Crystal	Space group	System	Theory	Remark	Result
ordered ScSi0.5Ge0.5S3	R3	in the unit cell of Sc2SiGeSe6	HSE06+D3(BJ)	-	computed direct gap E_g,dir 2.248 eV
C9H12O5	P-1	-	r2SCAN+SOC	-	spin splitting of the valence band 0.00 meV; VB spin-splitting coefficient α 0.00 eV Å; energy separation of the spin-split conduction bands 0.00 meV; conduction band spin splitting parameter α_c 0.00 eV Å
YFe4Ni8	C2/m	neutral Fe on the Ni site (14-fold site), vs. pure elements, 26 atoms/cell	r²SCAN	-	formation energy -0.12 eV
SrRhBi(1 0 0)	P21/m	thickness t = 10.9 Å	HSE	doubtful: it includes the strain energy of another functional's geometry	γ_surf 0.49 J m⁻²
SnGe2Te3	P3m1	-	HSE	-	computed E_g (direct) 0.85 eV
TaCrMn	Imma	-	r²SCAN	-	shear modulus μ 90.9 GPa; elastic modulus 235 GPa; Poisson ratio 0.29; mass density 11.6 g/cm3; K 188 GPa; universal anisotropy index A^U 0.14
TaNi	P4/nmm	under biaxial strain of +1.5% in the (001) plane, other dimensions fixed	r²SCAN	-	D(E) averaged from about 0.2 eV below to about 0.2 eV above E_F 0.523 states/eV per atom; mean carrier speed at the Fermi energy 4.566 10⁵ m/s; E(ε) − E(0) 9.566 meV per atom; mean in-plane normal stress in the tension-positive convention 6.954 GPa
Mg3Al14O24	Cm	Cl substituting for O, 2a position (0.27, 0, 0.63), optimal growth conditions for forming this defect	r2SCAN with HSE06 band edges	further charges may be stable	formation energy in the +1 charge state with the Fermi level at the valence band maximum -2.37 eV; formation energy in the -1 charge state with the Fermi level at the valence band maximum 10.62 eV